compound & symmetry & case & method & remark & vacancy-induced Δμ$_{tot}$ [Bohr magnetons] \\
\hline
Ca2LaRuO6 & Pc & neutral V_O defect & r2SCAN & - & 1.99 \\
tetragonal Ti$_4$CuAg & P4/mmm & neutral vacancy on the Cu sublattice & r2SCAN & - & 0.00 \\
tetragonal NdCoOsSi$_2$ & I-4m2 & neutral vacancy on the Nd sublattice & r2SCAN & 4f moments left out & 0.00 \\
In3SbS2 & Pmn21 & neutral S vacancy & r²SCAN+rVV10 & - & 0.00 \\